Calculated properties

## tetragonal Pt6NiHf [P4/mmm]
DFT-r2SCAN results
average QTAIM atomic volume of Hf: 11.0 Å3
average QTAIM atomic volume of Ni: 10.4 Å3
average QTAIM atomic volume of Pt: 16.8 Å3

## trigonal InPdNaF6 [P-31c]
DFT-r2SCAN results
saturation magnetization: 0.18 T